Calculated properties

crystal & space group & method & enthalpy of mixing ΔH_mix from the F-43m end members AlAs and AlP [meV/atom] \\
\hline
tetragonal Al2AsP & #115 & r2SCAN meta-GGA & 6.905 \\